{"compound": "manganese tetrafluoride", "space_group": "P-42₁m, tetragonal", "method": "r²SCAN+U", "density [g/cm³]": 3.70, "energy above competing phases [meV/atom]": 16}
{"compound": "trirutile-type lithium hexafluorogermanate", "method": "r²SCAN+rVV10", "density [g/cm³]": 3.73, "energy above competing phases [meV/atom]": -78, "cohesive energy [eV/atom]": 4.41}